[r²SCAN+U] Cu₂F₈LaNa in I422, tetragonal: field gradient Vzz (F) = 8.05 ×10²¹ V/m², field gradient's asymmetry (F) = 0.29
[r2SCAN] CSSc₄ in C2/m, monoclinic: field gradient Vzz (C) = 0.24 ×10²¹ V/m², field gradient's asymmetry (C) = 0.34, field gradient Vzz (S) = -0.92 ×10²¹ V/m², field gradient's asymmetry (S) = 0.56, quadrupole coupling size (S) = 1.55 MHz, highest NQR line (S) = 0.816 MHz
[r2SCAN] GeMg₂N₄Ti in Pmn2₁, orthorhombic: field gradient Vzz (Mg) = -1.03 ×10²¹ V/m², field gradient's asymmetry (Mg) = 0.46, quadrupole coupling size (Mg) = 4.96 MHz, highest NQR line (Mg) = 1.43 MHz, field gradient Vzz (Ti) = 3.73 ×10²¹ V/m², field gradient's asymmetry (Ti) = 0.78
[r2SCAN] NTaZr in P4/nmm, tetragonal: field gradient Vzz (Zr) = -8.87 ×10²¹ V/m², field gradient's asymmetry (Zr) = 0.00, quadrupole coupling size (Zr) = 37.8 MHz, highest NQR line (Zr) = 11.3 MHz, field gradient Vzz (Ta) = -9.24 ×10²¹ V/m², field gradient's asymmetry (Ta) = 0.00
[r2SCAN] YSc5Rh4 in P4/mmm: field gradient Vzz (Y) = -9.44 ×10²¹ V/m², field gradient's asymmetry (Y) = 0.00
[r²SCAN+rVV10] MoS₄Se₂W₂ in P3m1, trigonal: field gradient Vzz (Mo) = -5.43 ×10²¹ V/m², field gradient's asymmetry (Mo) = 0.00, quadrupole coupling size (Mo) = 2.89 MHz, highest NQR line (Mo) = 0.866 MHz
[r2SCAN] Y8GaGe5 in I-4: field gradient Vzz (Ga) = 2.31 ×10²¹ V/m², field gradient's asymmetry (Ga) = 0.00, quadrupole coupling size (Ga) = 9.55 MHz, highest NQR line (Ga) = 4.77 MHz
[r2SCAN] CuGePZr in P4/nmm, tetragonal: field gradient Vzz (P) = 3.17 ×10²¹ V/m², field gradient's asymmetry (P) = 0.00
[r2SCAN] Al₁₀Fe₂Tb in Cmcm, orthorhombic: field gradient Vzz (Fe) = 0.90 ×10²¹ V/m², field gradient's asymmetry (Fe) = 0.47
[r²SCAN+rVV10] Mo₂Te₆V in C2/m, monoclinic: field gradient Vzz (V) = -3.13 ×10²¹ V/m², field gradient's asymmetry (V) = 0.99, quadrupole coupling size (V) = 3.93 MHz, highest NQR line (V) = 0.755 MHz, field gradient Vzz (Mo) = -6.95 ×10²¹ V/m², field gradient's asymmetry (Mo) = 0.89
[r²SCAN+rVV10] Se₄SnZr in Imm2, orthorhombic: field gradient Vzz (Zr) = 2.27 ×10²¹ V/m², field gradient's asymmetry (Zr) = 0.38, quadrupole coupling size (Zr) = 9.67 MHz, highest NQR line (Zr) = 2.82 MHz, field gradient Vzz (Sn) = -14.7 ×10²¹ V/m², field gradient's asymmetry (Sn) = 0.45
[r2SCAN] Bi₂SiTi₆ in P6̄2m, hexagonal: field gradient Vzz (Si) = -2.10 ×10²¹ V/m², field gradient's asymmetry (Si) = 0.01, field gradient Vzz (Bi) = 9.17 ×10²¹ V/m², field gradient's asymmetry (Bi) = 0.01, quadrupole coupling size (Bi) = 93.6 MHz, highest NQR line (Bi) = 15.6 MHz